formula, symmetry, functional, remark, result
orthorhombic sodium cobalt fluoride (NaCoF4), Cmmm, PBEsol+U, another spin order may be lower, net magnetic moment 4.00 μB/formula unit
orthorhombic W-Pt compound WPt2, Immm, PBEsol, -, total spin moment per formula unit 0.00 μB
orthorhombic potassium sodium indium sulfide (K4NaInS4), I222, r2SCAN+rVV10, -, net moment per formula unit 0.00 μB
Sn2VO3, P-1, r2SCAN+U+rVV10, the magnetic order is undecided, magnetic moment 0.00 μB/formula unit
trigonal Zr2N2ClF, P-3m1, HSE06+D3, -, net magnetic moment 0.00 μB/formula unit
CH6MnN10, P21/c, r2SCAN+rVV10, -, magnetic moment 0.00 μB/formula unit
FeSi-type ZrSb, -, r²SCAN, -, total spin moment 0.00 μB/formula unit
CeMoF6, Fm-3m, r2SCAN+U, the magnetic order is undecided, total magnetic moment 0.00 μB per formula unit
tetragonal Co-Ag-Cu compound CoAg2Cu, P4/mmm, optPBE-vdW, another spin order may be lower, magnetic moment per formula unit 1.70 μB
monoclinic copper cobalt telluride (CuCoTe4), P2_1/c, r2SCAN+rVV10, the magnetic order is undecided, net magnetic moment 0.21 μB/formula unit
CsK2VF7, P4/mbm, r²SCAN, another spin order may be lower, magnetic moment 1.00 μB per formula unit
SrLaFeSnO6, Pc, r2SCAN+U, -, magnetic moment 0.00 μB per formula unit
monoclinic Fe-Pt-Ni compound FePt2Ni8, C2/m, r²SCAN, -, total magnetic moment per formula unit 9.61 μB
Cs2AgYBr6, Fm-3m, r2SCAN+rVV10, -, total magnetic moment per formula unit 0.00 μB
monoclinic mercury tungstate (HgWO4), C2/c, r2SCAN+rVV10, -, magnetic moment 0.00 μB/formula unit
hexagonal hafnium aluminum carbide (HfAlC), P6_3/mmc, r²SCAN, -, net magnetic moment 0.00 μB/formula unit